Calculated properties

hexagonal Bi2VZr3Hf3 (space group P-62m, no. 189) was studied in PBEsol+DMFT, where its electronic heat capacity coefficient γ equals 24.057 mJ/(mol K²).
Within PBEsol+DMFT, cubic MnMoVGe (space group F-43m, no. 216) (remark: not the ground state) is found to have an electronic heat capacity coefficient γ of 17.160 mJ/(mol K²).
tetragonal RuMn4V5 (space group P4/mmm, no. 123) was studied in DFT (r2SCAN), where its energy above hull equals 9 meV/atom, its cohesive energy equals 4.50 eV/atom, its states at Fermi level equals 0.63 per eV per atom, its unenhanced Sommerfeld coefficient equals 14.9 mJ/(mol K²) and its density equals 7.19 g/cm³.
Within DFT (r2SCAN), CuAlGe (space group F-43m) is found to have an energy above hull of 89 meV/atom, a cohesive energy of 3.86 eV/atom, a states at Fermi level of 0.23 per eV per atom, an unenhanced Sommerfeld coefficient of 1.62 mJ/(mol K²) and a density of 5.71 g/cm³.
Within DFT (r2SCAN), orthorhombic Ru6ZrYB4 (space group Pmmm, no. 47) is found to have an energy above hull of 31 meV/atom, a cohesive energy of 6.54 eV/atom, a states at Fermi level of 0.73 per eV per atom, an unenhanced Sommerfeld coefficient of 20.6 mJ/(mol K²) and a density of 8.95 g/cm³.
triclinic SnRuLa3 (space group P-1, no. 2) was studied in DFT (r2SCAN), where its energy above hull equals 56 meV/atom, its cohesive energy equals 4.85 eV/atom, its states at Fermi level equals 0.75 per eV per atom, its unenhanced Sommerfeld coefficient equals 8.80 mJ/(mol K²), its density equals 7.15 g/cm³ and its formation energy with spin-orbit coupling equals -0.575 eV/atom.
Within PBEsol+DMFT, monoclinic Ni2SiGe (space group P21, no. 4) is found to have an electronic heat capacity coefficient γ of 2.696 mJ/(mol K²).
Within DFT (r2SCAN), cubic PdIrTi6 (space group Pm-3, no. 200) is found to have an energy above hull of 1 meV/atom, a cohesive energy of 5.39 eV/atom, a states at Fermi level of 0.75 per eV per atom, an unenhanced Sommerfeld coefficient of 14.08 mJ/(mol K²), a density of 7.65 g/cm³ and a formation energy with spin-orbit coupling of -0.481 eV/atom.
Zr4VB3N2 (space group R-3m) was studied in PBEsol+DMFT, where its electronic heat capacity coefficient γ equals 5.98 mJ/(mol K²).
tetragonal ZnNi2Ti (space group P4/mmm, no. 123) was studied in PBEsol+DMFT, where its electronic heat capacity coefficient γ equals 9.264 mJ/(mol K²).
Within DFT (r2SCAN), ZrGe2 (space group Cmcm) is found to have an energy above hull of 0.0 meV/atom, a cohesive energy of 5.11 eV/atom, a states at Fermi level of 0.26 per eV per atom, an unenhanced Sommerfeld coefficient of 1.83 mJ/(mol K²) and a density of 7.17 g/cm³.
Within DFT (r2SCAN), tetragonal AgMn2Zr3 (space group P4/mmm, no. 123) is found to have an energy above hull of 91 meV/atom, a cohesive energy of 4.44 eV/atom, a states at Fermi level of 0.73 per eV per atom, an unenhanced Sommerfeld coefficient of 10.26 mJ/(mol K²) and a density of 7.04 g/cm³.
monoclinic Ga2Rh8V (space group C2/m, no. 12) was studied in DFT (r2SCAN), where its energy above hull equals 70 meV/atom, its cohesive energy equals 5.25 eV/atom, its states at Fermi level equals 0.79 per eV per atom, its unenhanced Sommerfeld coefficient equals 20.4 mJ/(mol K²) and its density equals 11.17 g/cm³.
ScPtCuSn (space group F-43m) was studied in DFT (r2SCAN), where its energy above hull equals 128 meV/atom, its cohesive energy equals 4.92 eV/atom, its states at Fermi level equals 0.32 per eV per atom, its unenhanced Sommerfeld coefficient equals 3.04 mJ/(mol K²), its density equals 10.33 g/cm³ and its formation energy with spin-orbit coupling equals -0.687 eV/atom.
tetragonal Bi2Au2Sr (space group I4/mmm, no. 139) was studied in r2SCAN+rVV10, where its energy above hull equals 63 meV/atom, its cohesive energy equals 3.38 eV/atom, its states at Fermi level equals 0.36 per eV per atom, its unenhanced Sommerfeld coefficient equals 4.25 mJ/(mol K²), its density equals 10.82 g/cm³ and its formation energy with spin-orbit coupling equals -0.427 eV/atom.
Within DFT (r2SCAN), tetragonal InHg3Ba4 (space group I4/mmm, no. 139) is found to have an energy above hull of 11 meV/atom, a cohesive energy of 2.07 eV/atom, a states at Fermi level of 0.71 per eV per atom, an unenhanced Sommerfeld coefficient of 13.36 mJ/(mol K²), a density of 7.13 g/cm³ and a formation energy with spin-orbit coupling of -0.613 eV/atom.
amorphous In-Sn-O (cation ratio In:Sn = 71:29) was studied in r2SCAN+rVV10 (remark: a learned potential made the glass), where its vibrational entropy at 300 K equals 2.59 k_B per atom and its zero-point energy equals 62.8 meV/atom.
Within r2SCAN+rVV10, harmonic, at constant volume, monoclinic GaInAg2Te2Se2 (space group C2, no. 5) is found to have a harmonic heat capacity at 298 K by r2SCAN of 192.8 J/(mol K).
monoclinic ZnMg2Sr2 (space group C2/c, no. 15) was studied in DFT (r2SCAN), where its energy above hull equals 57 meV/atom, its cohesive energy equals 1.79 eV/atom, its states at Fermi level equals 0.70 per eV per atom, its unenhanced Sommerfeld coefficient equals 8.30 mJ/(mol K²) and its density equals 3.04 g/cm³.
amorphous Al-Hf-O-N (cation ratio Al:Hf = 80:20, N/(N+O) = 0.5) was studied in r2SCAN+rVV10 (remark: a learned potential made the glass), where its vibrational entropy at 300 K equals 1.72 k_B per atom and its zero-point energy equals 87.3 meV/atom.
Within PBEsol+DMFT, tetragonal Cd5TiSc4 (space group P4/mmm, no. 123) is found to have an electronic heat capacity coefficient γ of 29.34 mJ/(mol K²).
Within DFT (r2SCAN), ZrSi2 (space group Pnma) is found to have a vibrational entropy (50 K) of 2.4 J/(mol K), a vibrational entropy (100 K) of 14.7 J/(mol K), a vibrational entropy (200 K) of 45.3 J/(mol K), a vibrational entropy (298 K) of 69.9 J/(mol K), a vibrational entropy (600 K) of 118.5 J/(mol K) and a vibrational entropy (1000 K) of 156.0 J/(mol K).
CoPdZn2N (space group P4/mmm) was studied in PBEsol+DMFT, where its electronic heat capacity coefficient γ equals 11.315 mJ/(mol K²).
Within PBEsol+DMFT, monoclinic Pt2Nb2S6TeSe (space group Cm, no. 8) is found to have an electronic heat capacity coefficient γ of 10.69 mJ/(mol K²).